Calculated properties

F6 K4 Zn1 (R-3c, no. 167); r2SCAN+SOC; valence spin splitting 0.00 meV; valence spin splitting coefficient α 0.00 eV Å; conduction spin splitting 0.00 meV; conduction spin splitting coefficient α 0.00 eV Å
Hg2BrCl (I4mm); r2SCAN+SOC; valence spin splitting 20 meV; conduction spin splitting 0.00 meV
C$_{13}$H$_{6}$CrO$_{5}$ (P-1, no. 2); r2SCAN+SOC; valence spin splitting 0.00 meV; valence spin splitting coefficient α 0.00 eV Å; conduction spin splitting 0.00 meV; conduction spin splitting coefficient α 0.00 eV Å
C$_{13}$H$_{9}$N$_{3}$O (Cc, no. 9); r2SCAN+SOC; valence spin splitting 1 meV; conduction spin splitting 0.00 meV
Bi1 Ga1 O5 Sn1 (C2/c, no. 15); r2SCAN+SOC; valence spin splitting 0.00 meV; valence spin splitting coefficient α 0.00 eV Å; conduction spin splitting 0.00 meV; conduction spin splitting coefficient α 0.00 eV Å
C11H8F7N2O3PS (Pc); r2SCAN+SOC; valence spin splitting 0.00 meV; conduction spin splitting 0.00 meV
BaSrAsCl (R3m); r2SCAN+SOC; valence spin splitting 0.00 meV; conduction spin splitting 0.00 meV
Ca1 O6 Pd1 Y2 (P2$_{1}$/c, no. 14); r2SCAN+SOC; valence spin splitting 0.00 meV; valence spin splitting coefficient α 0.00 eV Å; conduction spin splitting 0.00 meV; conduction spin splitting coefficient α 0.00 eV Å